C10H9BrO2 in P-1 by r2SCAN+rVV10 -> DOS effective mass md* of the conduction band 3.5 m_0, Nc at room temperature 1.6e+20 per cm³, energy difference between the first and second conduction bands 0.21 eV, hole mass 3.9 m_0, density of states effective mass of holes 9.0 m_0, effective density of states at the valence band edge at room temperature 6.8e+20 per cm³
C10H20I2N2O2Si2 in P21/c by r2SCAN+rVV10 -> DOS effective mass md* of the conduction band 19 m_0, Nc at room temperature 2e+21 per cm³, energy difference between the first and second conduction bands 0.00 eV, density of states effective mass of holes 26 m_0, effective density of states at the valence band edge at room temperature 3.3e+21 per cm³, energy separation ΔE to the next valence band 0.00 eV
monoclinic SrCoPuO5 in C2/c, no. 15 by r2SCAN+U -> DOS effective mass md* of the conduction band 2.2 m_0, Nc at room temperature 8.3e+19 per cm³, energy distance to the next-lowest conduction band with the same spin orientation 0.14 eV, energy of the opposite-spin conduction band minimum above the CBM 0.69 eV, hole mass 13 m_0, density of states effective mass of holes 11 m_0
monoclinic NaTcO(PO4) in C2/c, no. 15 by DFT-r2SCAN -> DOS effective mass md* of the conduction band 8.2 m_0, Nc at room temperature 5.9e+20 per cm³, energy distance to the next-lowest conduction band with the same spin orientation 0.00 eV, hole mass 1.0 m_0, density of states effective mass of holes 7.5 m_0, effective density of states at the valence band edge at room temperature 5.2e+20 per cm³
monoclinic Cu3O2(SO4) in P2_1, no. 4 by DFT-r2SCAN -> DOS effective mass md* of the conduction band 9.4 m_0, Nc at room temperature 7.2e+20 per cm³, energy distance to the next-lowest conduction band with the same spin orientation 0.00 eV, hole mass 24 m_0, density of states effective mass of holes 21 m_0, effective density of states at the valence band edge at room temperature 2.5e+21 per cm³
monoclinic LaPr2NdN4 in P2/m, no. 10 by DFT-r2SCAN -> DOS effective mass md* of the conduction band 0.40 m_0, Nc at room temperature 6.4e+18 per cm³, energy difference between the first and second conduction bands 0.00 eV, hole mass 0.40 m_0, density of states effective mass of holes 0.83 m_0, effective density of states at the valence band edge at room temperature 1.9e+19 per cm³
tetragonal Tl3Cd2F7 in I4/mmm, no. 139 by DFT-r2SCAN -> DOS effective mass md* of the conduction band 2.7 m_0, Nc at room temperature 1.1e+20 per cm³, energy difference between the first and second conduction bands 0.16 eV, hole mass 2.7 m_0, density of states effective mass of holes 6.7 m_0, effective density of states at the valence band edge at room temperature 4.3e+20 per cm³
KHf(CO3)(PO4) in P21 by DFT-r2SCAN -> DOS effective mass md* of the conduction band 10 m_0, Nc at room temperature 8.3e+20 per cm³, energy difference between the first and second conduction bands 0.00 eV, density of states effective mass of holes 42 m_0, effective density of states at the valence band edge at room temperature 6.7e+21 per cm³, energy separation ΔE to the next valence band 0.00 eV
monoclinic CsRbNa2Cl4 in P2/m, no. 10 by r2SCAN+rVV10 -> DOS effective mass md* of the conduction band 0.43 m_0, Nc at room temperature 7.1e+18 per cm³, energy difference between the first and second conduction bands 0.65 eV, hole mass 3.0 m_0, density of states effective mass of holes 4.9 m_0, effective density of states at the valence band edge at room temperature 2.7e+20 per cm³
cubic K2PoTeO6 in Fm-3m, no. 225 by DFT-r2SCAN -> DOS effective mass md* of the conduction band 0.66 m_0, Nc at room temperature 1.4e+19 per cm³, energy difference between the first and second conduction bands 4.27 eV, hole mass 0.67 m_0, density of states effective mass of holes 2.8 m_0, effective density of states at the valence band edge at room temperature 1.2e+20 per cm³
tetragonal Be5Te3Se2 in I-4m2, no. 119 by DFT-r2SCAN -> DOS effective mass md* of the conduction band 0.64 m_0, Nc at room temperature 1.3e+19 per cm³, energy difference between the first and second conduction bands 0.39 eV, hole mass 0.44 m_0, density of states effective mass of holes 1.2 m_0, effective density of states at the valence band edge at room temperature 3.4e+19 per cm³
triclinic Tl3MnCl6 in P-1, no. 2 by r2SCAN+U+rVV10 -> DOS effective mass md* of the conduction band 1.0 m_0, Nc at room temperature 2.6e+19 per cm³, energy distance to the next-lowest conduction band with the same spin orientation 0.02 eV, hole mass 1.9 m_0, density of states effective mass of holes 2.5 m_0, effective density of states at the valence band edge at room temperature 1e+20 per cm³
tavorite-type LiMg(SO4)F by DFT-r2SCAN -> DOS effective mass md* of the conduction band 0.56 m_0, Nc at room temperature 1.1e+19 per cm³, energy difference between the first and second conduction bands 2.17 eV, hole mass 9.7 m_0, density of states effective mass of holes 15 m_0, effective density of states at the valence band edge at room temperature 1.5e+21 per cm³
monoclinic Ba2(O2)F2 in C2/m, no. 12 by DFT-r2SCAN -> DOS effective mass md* of the conduction band 0.99 m_0, Nc at room temperature 2.5e+19 per cm³, energy difference between the first and second conduction bands 0.81 eV, hole mass 3.6 m_0, density of states effective mass of holes 13 m_0, effective density of states at the valence band edge at room temperature 1.2e+21 per cm³
rhombohedral CaBi2HfO6 in R3, no. 146 by DFT-r2SCAN -> DOS effective mass md* of the conduction band 2.0 m_0, Nc at room temperature 6.9e+19 per cm³, energy difference between the first and second conduction bands 0.63 eV, hole mass 8.6 m_0, density of states effective mass of holes 19 m_0, effective density of states at the valence band edge at room temperature 2e+21 per cm³
triclinic Li4PoO5 in P-1, no. 2 by DFT-r2SCAN -> DOS effective mass md* of the conduction band 0.68 m_0, Nc at room temperature 1.4e+19 per cm³, energy difference between the first and second conduction bands 1.12 eV, hole mass 3.6 m_0, density of states effective mass of holes 6.4 m_0, effective density of states at the valence band edge at room temperature 4e+20 per cm³
triclinic Li3TiV2O6 in P-1, no. 2 by r2SCAN+U -> DOS effective mass md* of the conduction band 2.9 m_0, Nc at room temperature 1.3e+20 per cm³, energy distance to the next-lowest conduction band with the same spin orientation 0.41 eV, hole mass 10 m_0, density of states effective mass of holes 7.4 m_0, effective density of states at the valence band edge at room temperature 5e+20 per cm³
rhombohedral NbSb3(PO4)6 in R3, no. 146 by DFT-r2SCAN -> DOS effective mass md* of the conduction band 0.75 m_0, Nc at room temperature 1.6e+19 per cm³, energy difference between the first and second conduction bands 0.50 eV, hole mass 9.2 m_0, density of states effective mass of holes 9.4 m_0, effective density of states at the valence band edge at room temperature 7.2e+20 per cm³
CsNb4Cl11 in Pmma by DFT-r2SCAN -> DOS effective mass md* of the conduction band 4.0 m_0, Nc at room temperature 2e+20 per cm³, energy difference between the first and second conduction bands 0.00 eV, hole mass 3.2 m_0, density of states effective mass of holes 6.9 m_0, effective density of states at the valence band edge at room temperature 4.6e+20 per cm³
orthorhombic Ba2ZnS3 in Pnma, no. 62 by r2SCAN+rVV10 -> DOS effective mass md* of the conduction band 0.67 m_0, Nc at room temperature 1.4e+19 per cm³, energy difference between the first and second conduction bands 0.22 eV, hole mass 1.5 m_0, density of states effective mass of holes 1.9 m_0, effective density of states at the valence band edge at room temperature 6.4e+19 per cm³
Zn2FeSbO6 in P21/m by r2SCAN+U -> DOS effective mass md* of the conduction band 0.33 m_0, Nc at room temperature 4.7e+18 per cm³, energy distance to the next-lowest conduction band with the same spin orientation 0.20 eV, hole mass 3.9 m_0, density of states effective mass of holes 7.9 m_0, effective density of states at the valence band edge at room temperature 5.6e+20 per cm³
monoclinic CuCrZrS4 in Cm, no. 8 by DFT-r2SCAN -> DOS effective mass md* of the conduction band 1.4 m_0, Nc at room temperature 4e+19 per cm³, energy distance to the next-lowest conduction band with the same spin orientation 0.09 eV, hole mass 1.4 m_0, density of states effective mass of holes 1.4 m_0, effective density of states at the valence band edge at room temperature 4e+19 per cm³
AgP2 in P21/c by DFT-r2SCAN -> DOS effective mass md* of the conduction band 0.70 m_0, Nc at room temperature 1.5e+19 per cm³, energy difference between the first and second conduction bands 0.27 eV, hole mass 0.36 m_0, density of states effective mass of holes 0.50 m_0, effective density of states at the valence band edge at room temperature 8.8e+18 per cm³
Mn2(SO3)(OH)2 in Pnma by r2SCAN+U -> DOS effective mass md* of the conduction band 2.8 m_0, Nc at room temperature 1.1e+20 per cm³, energy distance to the next-lowest conduction band with the same spin orientation 0.04 eV, hole mass 12 m_0, density of states effective mass of holes 10 m_0, effective density of states at the valence band edge at room temperature 8.4e+20 per cm³
Ba3CdTa2O9 in P-3m1 by DFT-r2SCAN -> DOS effective mass md* of the conduction band 1.4 m_0, Nc at room temperature 4e+19 per cm³, energy difference between the first and second conduction bands 0.14 eV, hole mass 1.4 m_0, density of states effective mass of holes 8.4 m_0, effective density of states at the valence band edge at room temperature 6.1e+20 per cm³
orthorhombic C6H7O2P in Pna2_1, no. 33 by r2SCAN+rVV10 -> DOS effective mass md* of the conduction band 5.3 m_0, Nc at room temperature 3.1e+20 per cm³, energy difference between the first and second conduction bands 0.00 eV, hole mass 4.2 m_0, density of states effective mass of holes 12 m_0, effective density of states at the valence band edge at room temperature 1e+21 per cm³
tetragonal Tl4Zn3F10 in I4/mmm, no. 139 by DFT-r2SCAN -> DOS effective mass md* of the conduction band 1.9 m_0, Nc at room temperature 6.6e+19 per cm³, energy difference between the first and second conduction bands 0.02 eV, hole mass 2.1 m_0, density of states effective mass of holes 4.4 m_0, effective density of states at the valence band edge at room temperature 2.3e+20 per cm³
GdScO3 in Imma by DFT-r2SCAN -> DOS effective mass md* of the conduction band 19 m_0, Nc at room temperature 2.1e+21 per cm³, energy distance to the next-lowest conduction band with the same spin orientation 0.00 eV, hole mass 1.3 m_0, density of states effective mass of holes 1.3 m_0, effective density of states at the valence band edge at room temperature 3.9e+19 per cm³
monoclinic C4H12N2NiO6S2 in P2_1/c, no. 14 by r2SCAN+rVV10 -> DOS effective mass md* of the conduction band 13 m_0, Nc at room temperature 1.1e+21 per cm³, energy distance to the next-lowest conduction band with the same spin orientation 0.00 eV, energy of the opposite-spin conduction band minimum above the CBM 2.43 eV, hole mass 7.0 m_0, density of states effective mass of holes 3.9 m_0
tetragonal Ba2HfSe4 in I4/mmm, no. 139 by r2SCAN+rVV10 -> DOS effective mass md* of the conduction band 0.82 m_0, Nc at room temperature 1.9e+19 per cm³, energy difference between the first and second conduction bands 0.87 eV, hole mass 0.82 m_0, density of states effective mass of holes 1.9 m_0, effective density of states at the valence band edge at room temperature 6.6e+19 per cm³
tetragonal Ba3PbBr8 in I4/mmm, no. 139 by r2SCAN+rVV10 -> DOS effective mass md* of the conduction band 3.9 m_0, Nc at room temperature 1.9e+20 per cm³, energy difference between the first and second conduction bands 0.21 eV, hole mass 1.1 m_0, density of states effective mass of holes 3.5 m_0, effective density of states at the valence band edge at room temperature 1.6e+20 per cm³
monoclinic Ba3B2S6 in C2/m, no. 12 by r2SCAN+rVV10 -> DOS effective mass md* of the conduction band 1.4 m_0, Nc at room temperature 4e+19 per cm³, energy difference between the first and second conduction bands 0.19 eV, hole mass 0.72 m_0, density of states effective mass of holes 1.3 m_0, effective density of states at the valence band edge at room temperature 3.8e+19 per cm³